First-principles data

triclinic C8H9BF5NS (P-1, No. 2) by r2SCAN+rVV10 => convex hull distance ΔE_hull 458 meV atom⁻¹, cohesive energy (E_coh) 4.54 eV atom⁻¹, density ρ 1.74 g/cm3
hexagonal Ga2 Se5 Ta1 (P6_3/mmc, No. 194) by r2SCAN+rVV10 (remark: the magnetic order is undecided) => net spin moment 0.03 Bohr magnetons per atom
Bi2Sb2SSeTe4 (Cm), -1% uniaxial strain along [001] by r2SCAN+D3(BJ) => theoretical direct gap E_g,dir 0.658 eV
AgGaTe2 (R3m) by r2SCAN+rVV10 => theoretical band gap with SOC 0.00 eV; vs observed: AgGaTe2 (chalcopyrite, I-42d): band gap = 1.32 eV (300 K)
monoclinic Ag1 C2 Na2 O6 (P2_1/c, No. 14) by r2SCAN meta-GGA => convex hull distance ΔE_hull 0.0 meV atom⁻¹, cohesive energy (E_coh) 4.85 eV atom⁻¹, density ρ 3.29 g/cm3
rhombohedral Cd3 Mg2 S1 Te4 (R3m, No. 160) by PET-OMAD-S (machine-learned potential) => frequency of the lowest Γ-point optical mode (negative values denote imaginary frequencies) 20.24 cm-1
Rb3K3PbI8 (R-3m) by r2SCAN+rVV10 => convex hull distance ΔE_hull 17 meV atom⁻¹, cohesive energy (E_coh) 2.83 eV atom⁻¹, density ρ 3.69 g/cm3, formation energy per atom including spin-orbit coupling -1.472 eV atom⁻¹
tetragonal Ag5 Zr3 (P4/mmm, No. 123) by r2SCAN meta-GGA => R at λ = 450 nm 60 %, R at λ = 550 nm 67 %, R at λ = 633 nm 71 %, R at λ = 650 nm 70 %
tetragonal Ce1 Pd1 Sb2 (P4/nmm, No. 129) by r2SCAN meta-GGA => C11 109 GPa, C12 42.7 GPa, C13 39.9 GPa, C33 90.5 GPa, C44 31.6 GPa, C66 33.0 GPa
orthorhombic Ni6 P2 Sr1 (Cmmm, No. 65) by r2SCAN meta-GGA => electric field gradient V_zz at Sr -4.36 ×10²¹ V/m², Sr-site field-gradient asymmetry parameter 0.64, Sr quadrupolar coupling magnitude 32.1 MHz, highest ν_NQR(Sr) 5.18 MHz, electric field gradient V_zz at P 1.69 ×10²¹ V/m², P-site field-gradient asymmetry parameter 0.09
tetragonal C2 Si1 Ta2 Ti1 (I4mm, No. 107), neutral V(Ti), 30-site supercell, all Δμ = 0 relative to the elemental phases by SCAN+rVV10 (remark: doubtful: it includes the strain energy of another functional's geometry) => E_form 6.61 eV
orthorhombic Al1 La2 Rh1 (Amm2, No. 38) by r2SCAN meta-GGA => interband imaginary permittivity ε″ at 0.5 eV 86, interband imaginary permittivity ε″ at 0.75 eV 70, interband imaginary permittivity ε″ at 1 eV 44, interband imaginary permittivity ε″ at 1.25 eV 39, interband imaginary permittivity ε″ at 1.5 eV 28, interband imaginary permittivity ε″ at 2 eV 21
Ir8As8Te3Se5 (P1) by r2SCAN+rVV10 => heat of formation -0.54 eV atom⁻¹
wurtzite BeSe (P63mc), Mn on Be's site, in the growth that favours it most by r2SCAN with HSE06 band edges (remark: further charges may be stable) => defect formation energy of the -1 charge state for E_F at the valence band edge 4.23 eV, defect formation energy of the -2 charge state for E_F at the valence band edge 9.06 eV
monoclinic C6H3KN2O4 (Cc, No. 9) by r2SCAN+rVV10 => shear modulus μ 12.2 GPa, modulus of elasticity in tension 32.4 GPa, Poisson's ratio ν 0.33, density ρ 1.92 g/cm3, bulk modulus (K) 21.0 GPa, elastic anisotropy (universal index) 33
orthorhombic Al1 In2 N3 (Cmc2_1, No. 36) by Boltzmann equation in r2SCAN+rVV10 => max/min LTC anisotropy at 300 K (DFT-r2SCAN + BTE) 1.19, lowest directional κ_L at 300 K (r2SCAN, phonon BTE) 45.12 W m-1 K-1, average frequency-normalised phonon broadening at 300 K from r2SCAN including dispersion interactions 0.4 %, isotropic average of the lattice thermal conductivity tensor at 300 K (Boltzmann transport, r2SCAN meta-GGA) 49.97 W m-1 K-1